First-principles data

With r²SCAN+rVV10, we obtain for C4H11ClSi (Pna21) an electron density of states mass of 3.6 m_e, an effective density of conduction states at 300 K of 1.7e+20 per cm³, a distance to the next conduction band of 0.00 eV, a hole mass of 12 m_e, a hole density of states mass of 8.7 m_e and an effective density of valence states at 300 K of 6.4e+20 per cm³.

Calculations on orthorhombic CuScSnTe₃ (No. 62) with r²SCAN+rVV10 yield an electron density of states mass of 1.5 m_e, an effective density of conduction states at 300 K of 4.8e+19 per cm³, a distance to the next conduction band of 0.00 eV, a hole mass of 0.50 m_e, a hole density of states mass of 0.67 m_e and an effective density of valence states at 300 K of 1.4e+19 per cm³.